Crystal  Space group  Case  Method  Remark  Result
rhombohedral KScC₂O₆  R3̄  -  GGA-PBEsol  -  min. optical phonon freq. at Γ (imag. as negative) 108.2 cm⁻¹; average ε∞ 2.940; polarization-averaged long-wavelength refractive index 1.715; birefringence (ne − no) -0.290
orthorhombic BrCl  Cmcm  -  r2SCAN+D3(BJ)  doubtful: it relaxed to a cell whose proportions differ from the given one's by over 8%  min. optical phonon freq. at Γ (imag. as negative) 26.54 cm⁻¹
tetragonal LaNi₂Ge₂  I4/mmm  -  HSE  -  min. optical phonon freq. at Γ (imag. as negative) 31.82 cm⁻¹
trigonal KMgTeI  P3m1  -  GGA-PBEsol  -  min. optical phonon freq. at Γ (imag. as negative) 39.38 cm⁻¹; average ε∞ 4.208; direction-averaged lattice contribution to the thermal conductivity at 300 K 0.987 W/m-K; lattice thermal conductivity perpendicular to the c axis at 300 K 1.068 W/m-K; κL along the c axis at 300 K 0.823 W/m-K; κl,avg (300 K, no isotope scattering) 0.996 W/m-K
MgLu2O4  Cmce  -  SevenNet-l3i5 (machine-learned potential)  -  min. optical phonon freq. at Γ (imag. as negative) -153.1 cm⁻¹
chalcopyrite-type ZnSnSb₂  -  biaxial ε∥ = -0.75%, (110) plane  SevenNet-0+D3(BJ) (machine-learned potential)  -  min. optical phonon freq. at Γ (imag. as negative) 33.04 cm⁻¹
monoclinic In₂Ga₂SSe₃  Pm  biaxial ε∥ = -3%, (001) plane  r2SCAN+D3(BJ)  -  min. optical phonon freq. at Γ (imag. as negative) 48.58 cm⁻¹
Ba2Ag3Se2Te2  I4/mmm  -  PET-MAD-S 1.6 (machine-learned potential)  -  min. optical phonon freq. at Γ (imag. as negative) -63.35 cm⁻¹
tetragonal Mg₂ZrPt₄Ge  P4/mmm  -  SevenNet-0 (machine-learned potential)  -  min. optical phonon freq. at Γ (imag. as negative) 31.07 cm⁻¹
AgHg2InSe4  I-42m  -  r²SCAN  -  min. optical phonon freq. at Γ (imag. as negative) 20.19 cm⁻¹
orthorhombic Pb₆SSe₃Te₂  Pmm2  -  GGA-PBEsol  -  min. optical phonon freq. at Γ (imag. as negative) -56.03 cm⁻¹
monoclinic Mg₃VO₄  P2/c  -3.6% (100) biaxial strain, out-of-plane dimension fixed  PET-OMat-S (machine-learned potential)  -  min. optical phonon freq. at Γ (imag. as negative) 247.9 cm⁻¹
tetragonal AgZn₂AlO₄  I4̄2m  -  r²SCAN  -  min. optical phonon freq. at Γ (imag. as negative) 73.33 cm⁻¹
cubic LiAgS  F4̄3m  -  PET-OMAD-S (machine-learned potential)  -  min. optical phonon freq. at Γ (imag. as negative) 152.9 cm⁻¹
Li3Bi  P63/mmc  -  GGA-PBEsol  -  min. optical phonon freq. at Γ (imag. as negative) 37.93 cm⁻¹
tetragonal CuSi₂  P4/mmm  -  GGA-PBEsol  -  min. optical phonon freq. at Γ (imag. as negative) 66.16 cm⁻¹